Calculated properties

With LDA, we obtain for rhombohedral S in R-3 (at 0.5 GPa) a lowest optical phonon at the zone centre (negative if imaginary) of 123.0 cm⁻¹.
With HSE06+D3(BJ), we obtain for CdThBr6 in No. 12 a lowest optical phonon at the zone centre (negative if imaginary) of 35.61 cm⁻¹.
With PBEsol, we obtain for Hf4AuGeC2 in No. 187 a lowest optical phonon at the zone centre (negative if imaginary) of 46.42 cm⁻¹.
With PBEsol, we obtain for SiGe in P-4m2 a lowest optical phonon at the zone centre (negative if imaginary) of 78.68 cm⁻¹, a mean lattice thermal conductivity at 300 K of 35.47 W/(m K), a lattice thermal conductivity across the c axis at 300 K of 39.76 W/(m K), a lattice thermal conductivity along the c axis at 300 K of 26.88 W/(m K) and a mean lattice thermal conductivity at 300 K with a single isotope of each element of 39.59 W/(m K).
Calculations on 3R-WS2 in No. 160 ([11-20], [1-100] shear strain component = +3.6%) with GFN1-xTB (tight binding) yield a lowest optical phonon at the zone centre (negative if imaginary) of 304.9 cm⁻¹.
Calculations on Cd2SnPbGe2P2As2 in No. 1 ((100) in-plane biaxial strain of -1.6%) with MACE-MPA-0 (machine-learned potential) yield a lowest optical phonon at the zone centre (negative if imaginary) of 26.92 cm⁻¹.
With rVV10, we obtain for YSeI in No. 59 (using the YSI cell parameters) a lowest optical phonon at the zone centre (negative if imaginary) of 36.78 cm⁻¹.
Calculations on double perovskite Ba2ZnWO6 ((110) in-plane biaxial strain of +3.6%) with r2SCAN (remark: doubtful: two programs disagree under PBEsol) yield a lowest optical phonon at the zone centre (negative if imaginary) of 14.81 cm⁻¹.
With PBEsol, we obtain for Rb2PtTe2 in No. 71 a lowest optical phonon at the zone centre (negative if imaginary) of 42.12 cm⁻¹.
Calculations on Ag2HfWO6 in No. 148 (using the Na2HfWO6 cell parameters) with PBEsol yield a lowest optical phonon at the zone centre (negative if imaginary) of 67.58 cm⁻¹, a mean electronic relative permittivity of 7.324, a long-wavelength refractive index (mean over directions) of 2.706 and a birefringence (extraordinary less ordinary index) of -0.038.
With Stillinger-Weber (force field), we obtain for Cd5Hg2S6Se in No. 44 (+1% uniaxial deformation along [100]) a lowest optical phonon at the zone centre (negative if imaginary) of 40.13 cm⁻¹.
Calculations on Sc3Ru2Ir in No. 123 with SevenNet-0 (machine-learned potential) yield a lowest optical phonon at the zone centre (negative if imaginary) of 53.12 cm⁻¹.